Computed values

## largely disordered BaNi/a-HfSiO4, interfacial oxygen 4.5 nm⁻²
r²SCAN with HSE06 band edges results
remark: a learned potential made the glass; doubtful
φ_Bp: 5.177 eV

## largely disordered IrTl/a-HfO2, interfacial oxygen 4.5 nm⁻²
r²SCAN with HSE06 band edges results
remark: a learned potential made the glass; doubtful
φ_Bp: 2.857 eV

## iridium(110)/lead iodide monolayer contact
r²SCAN+rVV10 with HSE06 band edges results
remark: the sheet didn't stay whole; this method failed a lab check: a barrier's change between two contacts, against spectra
φ_Bp: 2.164 eV

## Cd3La/a-Al2O3
r²SCAN with HSE06 band edges results
remark: a learned potential made the glass; doubtful
φ_Bp: 4.747 eV